[mBJ] B4PAsSb2 (space group R3m, rhombohedral): reciprocal of the direction-averaged inverse hole effective mass = 0.257 m_e
[r2SCAN] GaZnON (space group Pmc21, orthorhombic): Kurtz–Perry effective second-harmonic generation coefficient dKP = 12.1 pm/V, maximum SHG coefficient d for parallel pump and harmonic polarizations = 20.5 pm/V, Miller's delta = 0.180 pm/V
[r2SCAN+rVV10] Y2CeTl3Se6 (space group C2/m, monoclinic): CBM effective mass = 7.10 m_e
[r2SCAN+rVV10] Ga2InP3 (space group Cc, monoclinic): bulk modulus = 83 GPa
[r2SCAN+rVV10 with HSE06 band edges] trigonal CaI2(0001) contacted by fcc Pt(100), fit 2 (remark: this method failed a lab check: a barrier's change between two metals on one substrate): n-type Schottky barrier height = 2.42 eV, p-type Schottky barrier height = 1.86 eV
[PBEsol] Nb2O2F3 (space group C2/c), S substituting for O, 1 in 8: DOS within ~0.4 eV of EF = 0.378 states/eV per atom
[r2SCAN] In2CdGeN4 (space group I-42m, tetragonal), at a temperature of 600 K: cubic anharmonic force as a percentage of the harmonic force at classical thermal displacements = 23, percent 4-phonon contribution to τ⁻¹ of heat-carrying phonons = 11, tunnelling contribution as a percentage of thermal conductivity = 1
[HSE06] Bi2TeF4 (space group R-3m, rhombohedral): calculated bandgap energy = 1.89 eV
[r2SCAN] Ca2Cd3ZnO6 (space group C2): softest optical mode frequency at q = 0 (negative if unstable) = 61.18 cm^-1
[r2SCAN + SOC] Pd2Ni2Ti2ZrAs4 (space group Pm, monoclinic) (remark: The undoped crystal's own electrons and holes change the coefficient by 10 μV/K or more up to 10²⁰ per cm³ at 300 K, up to 10²¹ at 600 K and up to 10²¹ at 900 K, and the second set's often at heavier doping and lower temperature too. Those values, of which some even have their sign reversed, hang on the overlap, and on giving electrons and holes the same relaxation time. r2SCAN can close a real gap): undoped σ/τ along the least conducting axis at room temperature = 9.6 ×10¹⁸ per Ω m s, undoped σ/τ along the least conducting axis at 600 K = 11 ×10¹⁸ per Ω m s, undoped σ/τ along the least conducting axis at 900 K = 13 ×10¹⁸ per Ω m s
[vdW-DF3-opt2] ZnV3 (space group Pm-3n, cubic): softest optical mode frequency at q = 0 (negative if unstable) = 110.7 cm^-1
[r2SCAN] FeWV2 (space group P4/mmm, tetragonal): Fermi-level density of states g(EF) in the presence of SOC = 0.65 per eV per atom, SOC-corrected cohesive energy = 5.41 eV per atom
[r2SCAN+rVV10] AgCuBa2As2 (space group P-6m2, hexagonal): electric field gradient (EFG) Vzz at barium nuclei = -3.80 ×10²¹ V/m², ηQ(Ba) = 0.00, magnitude of the Ba quadrupole coupling constant = 21.7 MHz, max. NQR freq. (Ba) = 10.9 MHz, electric field gradient (EFG) Vzz at copper nuclei = 9.36 ×10²¹ V/m², ηQ(Cu) = 0.00
[r2SCAN+U] TlPbFeF6 (space group P3): average Bader charge of Tl = 0.91 e, average Bader charge of Pb = 1.61 e, average Bader charge of Fe = 2.11 e, average Bader charge of F = -0.77 e
[HSE06] rutile (titania), H_i–H_i center (remark: sensitive to the host's soft mode): net spin moment at charge +2 = 0 μB, net spin moment at charge 0 = 2 μB
[r2SCAN+U] pyrochlore-type tungstic oxide: modulus of rigidity (G) = 111 GPa, tensile modulus = 262 GPa